Simulation summary

CuNi4O8 in C2/m; r²SCAN+U; net magnetisation per formula unit 1.00 μ_B
Zr2ScN in No. 164; r2SCAN; total spin moment 0.00 μB per formula unit